{"formula": "Ni5Al3", "sg": "Cmmm", "xc": "r2SCAN", "elastic Debye temperature [K]": 526.5}
{"formula": "BaPd3Au2", "sg": "P6/mmm, #191", "xc": "r2SCAN", "states at the Fermi level [per eV per atom]": 0.51}